| crystal | space group | theory | result |
|---|---|---|---|
| ordered PdGa0.25Al0.75 | R-3m | r2SCAN | Pd-4d N(EF) per eV per Pd atom 0.20; Ga-4s N(EF) per eV per Ga atom 0.077; Ga-4p N(EF) per eV per Ga atom 0.29; Al-3p N(EF) per eV per Al atom 0.29 |
| Rh3Pb2Se2 | R-3m | r2SCAN | Rh-4d N(EF) per eV per Rh atom 0.59; Pb-6s N(EF) per eV per Pb atom 0.15; Pb-6p N(EF) per eV per Pb atom 0.10; Se-4p N(EF) per eV per Se atom 0.24 |
| Ni6Rh5Cu | Cmmm | r2SCAN | Ni-3d N(EF) per eV per Ni atom 0.70; Rh-4d N(EF) per eV per Rh atom 0.82; Cu-3d N(EF) per eV per Cu atom 0.21 |
| Ca12P5N2 | C2/m | r²SCAN+rVV10 | Ca-3d N(EF) per eV per Ca atom 0.26; P-3p N(EF) per eV per P atom 0.094; N-2p N(EF) per eV per N atom 0.047 |
| AgCu4Sc5 | P4/mmm | r2SCAN | Sc-3d N(EF) per eV per Sc atom 0.80; Cu-3d N(EF) per eV per Cu atom 0.11; Ag-4d N(EF) per eV per Ag atom 0.055 |
| Au2IrY3 | P4/mmm | r2SCAN | Y-4d N(EF) per eV per Y atom 0.55; Ir-5d N(EF) per eV per Ir atom 0.65; Au-5d N(EF) per eV per Au atom 0.082 |
| Al3CdLi4 | P-4m2 | r2SCAN | Cd-4d N(EF) per eV per Cd atom 0.010; Al-3p N(EF) per eV per Al atom 0.36 |
| GaAu2AgBa | I-4m2 | r2SCAN | Ba-5d N(EF) per eV per Ba atom 0.39; Ag-4d N(EF) per eV per Ag atom 0.036; Au-5d N(EF) per eV per Au atom 0.081; Ga-4s N(EF) per eV per Ga atom 0.072; Ga-4p N(EF) per eV per Ga atom 0.73 |
| Sr3Pd4Zn2 | C2/m | r2SCAN | Sr-4d N(EF) per eV per Sr atom 0.46; Pd-4d N(EF) per eV per Pd atom 0.17; Zn-3d N(EF) per eV per Zn atom 0.009 |
| AuCu2Y5 | I4/mcm | r2SCAN | Y-4d N(EF) per eV per Y atom 1.27; Cu-3d N(EF) per eV per Cu atom 0.12; Au-5d N(EF) per eV per Au atom 0.079 |
| In6Pt10Pd | C2/m | r2SCAN | Pd-4d N(EF) per eV per Pd atom 0.21; Pt-5d N(EF) per eV per Pt atom 0.30; In-5s N(EF) per eV per In atom 0.052; In-5p N(EF) per eV per In atom 0.19 |
| AsP | P21/m | r²SCAN+rVV10 | As-4s N(EF) per eV per As atom 0.009; As-4p N(EF) per eV per As atom 0.049; P-3p N(EF) per eV per P atom 0.044 |
| InAg3 | P63/mmc | r2SCAN | Ag-4d N(EF) per eV per Ag atom 0.055; In-5s N(EF) per eV per In atom 0.12; In-5p N(EF) per eV per In atom 0.60 |
| Pd3As | I-4 | r2SCAN | Pd-4d N(EF) per eV per Pd atom 0.30; As-4s N(EF) per eV per As atom 0.067; As-4p N(EF) per eV per As atom 0.39 |
| Ga8Rh3Y3 | Immm | r2SCAN | Y-4d N(EF) per eV per Y atom 0.59; Rh-4d N(EF) per eV per Rh atom 0.69; Ga-4s N(EF) per eV per Ga atom 0.031; Ga-4p N(EF) per eV per Ga atom 0.33 |
| Pd6HfTe | P4/mmm | r2SCAN | Hf-5d N(EF) per eV per Hf atom 0.50; Pd-4d N(EF) per eV per Pd atom 0.35; Te-5s N(EF) per eV per Te atom 0.030; Te-5p N(EF) per eV per Te atom 1.15 |